Formula & Space group & Theory & Remark & Heat of formation [eV per atom] \\
\hline
YCuTe2 & P2/m & r²SCAN & - & -1.06 \\
HfTiCSi & Pmn21 & PET-MAD-S 1.6 (machine-learned potential) & doubtful: it relaxed to a cell whose proportions differ from the given one's by over 8% & -0.59 \\
Sn$_2$CrHf$_6$ & #189 & MS1 & - & -0.25 \\
GaNiF$_6$ & #148 & r²SCAN & - & -2.38 \\
Al$_{19}$Ni$_5$Y$_3$ & #63 & r²SCAN & - & -0.53 \\
ZnHf$_3$P & #63 & BLYP & doubtful: it includes the strain energy of another functional's geometry & -0.47 \\
Nb3WCo2Ge3 & Amm2 & AM05 & doubtful: it includes the strain energy of another functional's geometry & -0.41 \\
Cu3Au4Al & I4/mmm & r²SCAN & - & -0.16 \\
Cu$_2$Ta$_2$Si$_2$AsP & #99 & r2SCAN-L & - & -0.27 \\
RhAu6Zn12 & R-3m & r²SCAN & - & -0.16 \\
GaNa$_4$I$_5$ & #12 & HSE06 & - & -1.25 \\
NiCoBa$_2$Sb$_2$ & #187 & r²SCAN & doubtful & -0.57 \\